{"formula": "tetragonal MgN2Zr", "sg": "I41/amd", "xc": "r2SCAN", "cell volume V [Å³]": 182.6, "number of atoms in the cell": 16}
{"formula": "cubic In2O", "sg": "Pn-3m", "xc": "r2SCAN", "cell volume (Z = 2) [Å³]": 126.8}